Computed values

| formula | space group | case | functional | longest distance from K to its first shell of neighbours [Å] | strain normal to the (001) plane [%] |
|---|---|---|---|---|---|
| KLiZn3O4 | No. 8 | (001) biaxial strain, ε = +1.5% | r²SCAN | 3.063 | -1.873 |